Simulation summary

With r2SCAN with HSE06 band edges, we obtain for Mg_Al in orthorhombic AlLiK2P2 (space group Ibam) (remark: further charges may be stable) a unpaired electrons (charge 0) of 1 and a unpaired electrons (charge -1) of 0.00.